Within r2SCAN meta-GGA, Cr3AgO8 [C2/m, No. 12] (remark: other calculations of this phase find no net moment) is found to have a net magnetic moment of 3.0 μB per formula unit.
RbIr2Sb2 [I4/mmm] was studied in r²SCAN+rVV10, where its net magnetic moment equals 0.00 μB per formula unit.